Simulation summary

compound	symmetry	method	result
triclinic F4 Ni1 Zn1	P-1	r2SCAN+U	hole effective mass along a direction 25° from [101] 3.5 m_e; hole effective mass along a direction 12° from [1−1−1] 8.1 m_e
orthorhombic Cr2 O4 Sr1	Pmmn	r2SCAN+U	hole effective mass along a 2.4 m_e; hole eff. mass (b direction) 13 m_e; mh* along c 25 m_e
hexagonal Ca3 O5 Si1	P6₃mc	DFT (r2SCAN)	mh* along c 0.60 m_e
KAg3Mn(CN)6	P312	DFT (r2SCAN)	effective mass of holes in the a–b plane 8.3 m_e
monoclinic N2 P1 Rb1	C2/c	DFT (r2SCAN)	mh* along c 0.80 m_e; effective hole mass mh along the reciprocal axis a* 5.5 m_e
BiAuSe2	R-3m	r2SCAN+rVV10	effective mass of holes in the a–b plane 1.0 m_e; mh* along c 0.47 m_e
perovskite MnTiO₃	-	r2SCAN+U	mh* along c 2.7 m_e; hole effective mass along a 5.4 m_e; hole eff. mass (b direction) 12 m_e
monoclinic O5 Pb1 Se2	P2₁/c	DFT (r2SCAN)	hole effective mass along a 1.0 m_e; hole eff. mass (b direction) 2.8 m_e; effective hole mass along the ab-plane normal 3.7 m_e
monoclinic F5 Pb1 Pd1	C2/c	DFT (r2SCAN)	mh* along c 0.30 m_e; effective hole mass mh along the reciprocal axis a* 48 m_e
orthorhombic Bi1 Cl4 La3 O4	Amm2	DFT (r2SCAN)	mh* along c 1.6 m_e; hole effective mass along a 1.8 m_e; hole eff. mass (b direction) 3.5 m_e
rhombohedral S4 Sb2 Sr3 Te2	R-3m	r2SCAN+rVV10	effective mass of holes in the a–b plane 1.7 m_e; mh* along c 5.1 m_e
monoclinic Ag2 Br8 Sr3	C2/m	r2SCAN+rVV10	effective hole mass mh along the reciprocal axis a* 1.2 m_e; hole eff. mass (b direction) 6.8 m_e; mh* along c 7.3 m_e
Na2SrAg2Sb2	R-3m	r2SCAN+rVV10	effective mass of holes in the a–b plane 0.14 m_e; mh* along c 8.1 m_e
TlPbI3	Cmcm	r2SCAN+rVV10	mh* along c 0.62 m_e; hole effective mass along a 0.76 m_e; hole eff. mass (b direction) 1.0 m_e
triclinic C₁₆H₂₀CoO₁₀	P-1	r2SCAN+rVV10	hole effective mass at 4° from the a axis 13 m_e
monoclinic Ag3 F1 Se1	P2₁/c	DFT (r2SCAN)	effective mass of holes at 4° to the c-axis 0.84 m_e; hole eff. mass (b direction) 1.3 m_e; hole effective mass at 4 degrees from the direction perpendicular to the bc plane 5.9 m_e
KNa2SbBr6	R3	r2SCAN+rVV10	effective mass of holes in the a–b plane 10 m_e; mh* along c 23 m_e
Rb2WBr5Cl	Fmm2	r2SCAN+U+rVV10	hole eff. mass (b direction) 4.5 m_e; mh* along c 6.6 m_e; hole effective mass along a 11 m_e
tetragonal Cl1 Cu1 La1 O7 Ta2	P4/mmm	DFT (r2SCAN)	effective mass of holes in the a–b plane 0.82 m_e
Cs2CaH4	I4/mmm	DFT (r2SCAN)	effective mass of holes in the a–b plane 0.99 m_e; mh* along c 8.9 m_e
triclinic C₈H₈BiCl₃N₄	P-1	r2SCAN+rVV10	hole effective mass along a direction 13° from [10−1] 1.1 m_e; hole effective mass along a direction 24° from [1−11] 3.2 m_e; hole effective mass along a direction 10° from [111] 7.9 m_e
tetragonal ordered Mg₀.₂₅Cd₀.₇₅Te	I-42m	r2SCAN+rVV10	effective mass of holes in the a–b plane 0.67 m_e; mh* along c 0.67 m_e
rhombohedral Br6 K3 V1	R-3c	r2SCAN+U+rVV10	effective mass of holes in the a–b plane 30 m_e
LaTaON2	Fmmm	DFT (r2SCAN)	mh* along c 0.75 m_e; hole eff. mass (b direction) 0.85 m_e; hole effective mass along a 7.7 m_e
orthorhombic Al4 S7 Zn1	Pmn2₁	r2SCAN+rVV10	hole effective mass along a 1.1 m_e; mh* along c 3.7 m_e; hole eff. mass (b direction) 8.7 m_e
triclinic C₃₂H₂₆N₂O₁₂	P-1	r2SCAN+rVV10	hole effective mass at 8° from the a axis 22 m_e
monoclinic Ca2 Cl2 O8 S2	C2/m	DFT (r2SCAN)	hole eff. mass (b direction) 1.7 m_e; hole effective mass along a 5.0 m_e
Rb3In(OH)6	R-3c	DFT (r2SCAN)	effective mass of holes in the a–b plane 11 m_e; mh* along c 4.0 m_e
monoclinic Ca1 Mo1 O4	C2/m	DFT (r2SCAN)	hole eff. mass (b direction) 12 m_e; hole effective mass at 6° from the a axis 25 m_e
monoclinic Mn1 O16 P4 Sn3	Pm	r2SCAN+U	hole eff. mass (b direction) 0.74 m_e; hole effective mass at 2° from the a axis 4.8 m_e
trigonal F2 O6 P2 U1	P-3m1	r2SCAN+rVV10	effective mass of holes in the a–b plane 14 m_e
orthorhombic Al1 Cu1 S1 Te1	I2₁2₁2₁	DFT (r2SCAN)	hole effective mass along a 0.61 m_e; hole eff. mass (b direction) 0.83 m_e; mh* along c 1.9 m_e